{"compound": "AcOBr", "space_group": "P4/nmm", "system": "neutral Br vacancy, 24-atom cell", "method": "r2SCAN", "net magnetic moment of the simulation cell (spin only) [Bohr magnetons]": 1, "max. atomic spin moment ms [Bohr magnetons]": 0.014}
{"compound": "Na3InCl6", "space_group": "R-3", "system": "Se substituting for Cl, 1 in 18", "method": "SCAN", "net magnetic moment of the simulation cell (spin only) [Bohr magnetons]": 1, "max. atomic spin moment ms [Bohr magnetons]": 0.545}